Simulation summary

Compound, Symmetry, System, Functional, Remark, Result
LuY₃O₆, C2, "point defect Zr_Y, site 4c at 0.22 0.53 0.47", r2SCAN with HSE06 band edges, -, number of unpaired electrons in the +1 charge state 0.00; number of unpaired electrons in the 0 charge state 1; number of unpaired electrons in the -1 charge state 0.00
HfO2, Pca21, Hf vacancy, HSE06, v_Hf(-4) may not be converged; v_Hf can rearrange into a lower defect, (-2/-4) CTL above the VBM 1.99 eV; (-2/-4) CTL below the CBM 4.10 eV